Calculated properties

formula	symmetry	case	functional	result	observed
ScCsSe$_{2}$	R-3m	gap: own, wavelength: 589, thickness: 500	r2SCAN+rVV10	calculated energy of the absorption threshold above the fundamental gap 0.78 eV; calculated Kane parameter E$_{p}$ for the transition across the lowest direct bandgap 2.07 eV; difference in optical absorption threshold between polarizations 0.06 eV; linear absorption coefficient at a wavelength of 589 nm 0.00 per μm; maximum theoretical power conversion efficiency (PCE) of a solar absorber layer 500 nm thick 9.0 %; real part of the complex refractive index at 589 nm 2.95	-
TiPdCa$_{2}$O$_{6}$	P2$_{1}$/m	gap: HSE06, wavelength: 589, thickness: 500	an independent-particle absorption spectrum (r2SCAN, shifted to HSE06's gap)	calculated energy of the absorption threshold above the fundamental gap 0.35 eV; real part of the complex refractive index at 589 nm 3.14; birefringence (λ = 589 nm) 0.385	-
SnBa$_{3}$NaSb	Pmn2$_{1}$	gap: G0W0, wavelength: 1064, thickness: 500	an independent-particle absorption spectrum (r2SCAN+rVV10, shifted to G0W0's gap)	calculated energy of the absorption threshold above the fundamental gap 0.02 eV; real part of the complex refractive index at 1064 nm 3.73; birefringence (λ = 1064 nm) 0.771	-
BaSe	Cmcm	gap: G0W0, wavelength: 589, thickness: 500	an independent-particle absorption spectrum (r2SCAN+rVV10, shifted to G0W0's gap)	calculated energy of the absorption threshold above the fundamental gap 0.23 eV; difference in optical absorption threshold between polarizations 0.45 eV; linear absorption coefficient at a wavelength of 589 nm 0.00 per μm; maximum theoretical power conversion efficiency (PCE) of a solar absorber layer 500 nm thick 1.6 %; real part of the complex refractive index at 589 nm 2.35; birefringence (λ = 589 nm) 0.050	BaSe (B1, Fm-3m): refractive index 2.268 (at 589 nm)
cubic AlLiK$_{2}$F$_{6}$	Fm-3m	gap: HSE06, wavelength: 150, thickness: 500	an independent-particle absorption spectrum (r2SCAN, shifted to HSE06's gap)	calculated energy of the absorption threshold above the fundamental gap 0.41 eV; real part of the complex refractive index at 150 nm 1.51; birefringence (λ = 150 nm) 0.000	AlLiK2F6 (phase not stated): refractive index 1.39 (at 589 nm, least principal value)
Li$_{2}$C$_{2}$O$_{4}$	P-1	gap: HSE06, wavelength: 589, thickness: 500	an independent-particle absorption spectrum (r2SCAN, shifted to HSE06's gap)	calculated energy of the absorption threshold above the fundamental gap 0.36 eV; difference in optical absorption threshold between polarizations 0.06 eV; linear absorption coefficient at a wavelength of 589 nm 0.00 per μm; maximum theoretical power conversion efficiency (PCE) of a solar absorber layer 500 nm thick 0.0 %; real part of the complex refractive index at 589 nm 1.63; birefringence (λ = 589 nm) 0.361	-
Na2PtTe2	Cmc21	gap: own, wavelength: 2000, thickness: 500	r²SCAN	calculated energy of the absorption threshold above the fundamental gap 0.57 eV; calculated Kane parameter E$_{p}$ for the transition across the lowest direct bandgap 0.47 eV; difference in optical absorption threshold between polarizations 0.06 eV; linear absorption coefficient at a wavelength of 2000 nm 0.00 per μm; maximum theoretical power conversion efficiency (PCE) of a solar absorber layer 500 nm thick 16.7 %	-
NaBe$_{2}$BO$_{3}$F$_{2}$	Cc	gap: HSE06, wavelength: 589, thickness: 500	an independent-particle absorption spectrum (r2SCAN+rVV10, shifted to HSE06's gap)	calculated energy of the absorption threshold above the fundamental gap 0.93 eV; difference in optical absorption threshold between polarizations 0.47 eV; linear absorption coefficient at a wavelength of 589 nm 0.00 per μm; maximum theoretical power conversion efficiency (PCE) of a solar absorber layer 500 nm thick 0.0 %; real part of the complex refractive index at 589 nm 1.38; birefringence (λ = 589 nm) 0.040	-